{"compound": "olivine-type cadmium orthogermanate", "method": "r2SCAN+rVV10", "volume of the unit cell (Z = 4) [Å³]": 380.2}
{"compound": "alpha-ThSi2-type LaSi2", "space_group": "I41/amd", "method": "DFT (PBEsol)", "volume of the unit cell (12 atoms) [Å³]": 251.9}
{"compound": "Sn₂STe", "space_group": "C2/m", "method": "DFT (PBEsol)", "volume of the unit cell [Å³]": 654.2, "number of formula units Z": 6}
{"compound": "RbIn₃I₄", "space_group": "Cmmm", "method": "WC", "volume of the unit cell (16 atoms) [Å³]": 664.2}
{"compound": "CuIn", "space_group": "Imma", "method": "vdW-DF-C09", "volume of the unit cell (8 atoms) [Å³]": 138.9, "volume per atom [Å³]": 17.36}
{"compound": "La2GaSi3", "space_group": "C2", "method": "DFT (PBEsol)", "volume of the unit cell [Å³]": 256.1, "number of atoms in the cell": 12}
{"compound": "Sc4As3N", "space_group": "Pm-3m", "method": "PET-OMAD-S (machine-learned potential)", "volume of the unit cell [Å³]": 143.2, "number of atoms in the cell": 8, "volume per atom [Å³]": 17.90}
{"compound": "Ni₂RuAl₃", "space_group": "P-3m1", "method": "DFT (r2SCAN)", "volume of the unit cell [Å³]": 73.56, "number of atoms in the cell": 6}
{"compound": "InBi₂", "space_group": "P6/mmm", "method": "DFT (PBEsol)", "volume of the unit cell [Å³]": 89.97, "number of formula units Z": 1}
{"compound": "InGa₂Al₃P₆", "space_group": "P3m1", "method": "vdW-DF3-opt2", "volume of the unit cell [Å³]": 256.9, "number of atoms in the cell": 12, "volume per atom [Å³]": 21.41}
{"compound": "LuZrSbO₆", "space_group": "P312", "method": "DFT (r2SCAN)", "volume of the unit cell [Å³]": 116.9, "number of formula units Z": 1, "volume per atom [Å³]": 12.99}
{"compound": "Cu₃AsTe₄", "space_group": "I-42m", "method": "PET-MAD-S 1.6 (machine-learned potential)", "volume of the unit cell (Z = 2) [Å³]": 426.3, "volume per atom [Å³]": 26.64}
{"compound": "NiS", "space_group": "Cmc21", "method": "PET-OMat-S (machine-learned potential)", "volume of the unit cell [Å³]": 126.5, "number of atoms in the cell": 8}
{"compound": "Ni₅Al₃", "space_group": "P3m1", "method": "EAM (force field)", "remark": "doubtful: it relaxed to a cell whose proportions differ from the given one's by over 8%", "volume of the unit cell [Å³]": 101.8, "number of atoms in the cell": 8}
{"compound": "Co₅CuAl₆", "space_group": "Cmmm", "method": "DFT (r2SCAN)", "remark": "doubtful", "volume of the unit cell [Å³]": 279.8, "number of formula units Z": 2}
{"compound": "Sc2GaCu3O6", "space_group": "C2/m", "method": "MS-B86bl", "volume of the unit cell [Å³]": 301.0, "number of formula units Z": 2, "volume per atom [Å³]": 12.54}
{"compound": "HfZnPN", "space_group": "R-3m", "method": "DFT (PBEsol)", "volume of the unit cell (hexagonal axes) [Å³]": 349.2, "number of formula units Z": 6, "volume per atom [Å³]": 14.55}
{"compound": "Pd₄NiAgIn₆", "space_group": "I4/mmm", "method": "DFT (r2SCAN)", "volume of the unit cell (Z = 2) [Å³]": 418.6, "volume per atom [Å³]": 17.44}
{"compound": "Co₂NbIn", "space_group": "Fm-3m", "method": "DFT (r2SCAN)", "volume of the unit cell [Å³]": 231.5, "number of atoms in the cell": 16}
{"compound": "WS2", "space_group": "P42/mnm", "method": "DFT (PBEsol)", "volume of the unit cell (Z = 2) [Å³]": 107.9, "volume per atom [Å³]": 17.99}
{"compound": "BiNi₂O₄", "space_group": "Fd-3m", "method": "DFT (r2SCAN)", "volume of the unit cell [Å³]": 668.6, "number of formula units Z": 8}
{"compound": "NiAs-type vanadium monophosphide", "method": "DFT (LDA)", "volume of the unit cell [Å³]": 50.88, "number of atoms in the cell": 4}
{"compound": "CoAlNi", "space_group": "P3m1", "method": "EAM (force field)", "remark": "doubtful: it relaxed to a cell whose proportions differ from the given one's by over 8%", "volume of the unit cell (Z = 1) [Å³]": 37.81, "volume per atom [Å³]": 12.60}
{"compound": "Sr₄Re₇O₂₈Cl", "space_group": "P1", "method": "DFT (r2SCAN)", "volume of the unit cell [Å³]": 771.2, "number of formula units Z": 1, "volume per atom [Å³]": 19.28}
{"compound": "Al₂VO₅", "space_group": "C2/c", "method": "r2SCANh", "volume of the unit cell (Z = 4) [Å³]": 291.2, "volume per atom [Å³]": 9.100}
{"compound": "Au₃Al", "space_group": "P6₃/mmc", "method": "MS0", "volume of the unit cell [Å³]": 129.2, "number of formula units Z": 2}
{"compound": "B2 MgAg", "method": "MACE-MPA-0 (machine-learned potential)", "volume of the unit cell [Å³]": 36.99, "number of formula units Z": 1, "volume per atom [Å³]": 18.50}
{"compound": "Cu2TeSe", "space_group": "P-6m2", "method": "DFT (PBE)", "volume of the unit cell [Å³]": 76.26, "number of formula units Z": 1, "volume per atom [Å³]": 19.07}
{"compound": "calcite-type iron(III) borate", "space_group": "R-3c", "method": "PET-OMat-S (machine-learned potential)", "remark": "not the ground state", "volume of the unit cell (hexagonal axes, 30 atoms) [Å³]": 278.9}
{"compound": "KScTi₂O₆", "space_group": "P4/mmm", "method": "DFT (PBEsol)", "volume of the unit cell (10 atoms) [Å³]": 112.6, "volume per atom [Å³]": 11.26}
{"compound": "SrCu₂O₂", "space_group": "I4₁/amd", "method": "rigid-ion Morse (force field)", "remark": "doubtful: it relaxed to a cell whose proportions differ from the given one's by over 8%", "volume of the unit cell (Z = 4) [Å³]": 273.4}
{"compound": "matlockite-type strontium bromide fluoride", "method": "vdW-DF3-opt2", "volume of the unit cell (Z = 2) [Å³]": 128.9}